We ran DFT (r2SCAN) on Y3Zn2Ga (space group P-3m1) and found that its cell volume is 136.2 Å³ and its number of atoms in the cell is 6.
We ran DFT-PBE on PbFe2HfO6 (space group R32) (remark: not the ground state) and found that its unit cell volume (hexagonal axes) is 342.3 Å³ and its number of formula units Z is 3.